Calculated properties

r²SCAN gives PdCu4Au5 (space group P4/mmm) a mean interband ε2 from 800 to 2500 nm of 20.
r²SCAN gives orthorhombic Rh$_{2}$CuZn$_{3}$ (space group Cmmm) a resistivity times mean free path along worst axis of 20.6 ×10⁻¹⁶ Ω m².
r²SCAN predicts that orthorhombic NbRuIrCo (space group Pmmm) (biaxial ε$_{∥}$ = -0.8%, (001) plane) has a lowest optical phonon at the zone centre (negative if imaginary) of 146.6 cm⁻¹.
r²SCAN predicts that orthorhombic Ti$_{3}$Mn$_{4}$Si$_{4}$ (space group Immm) has a bulk modulus of 141 GPa.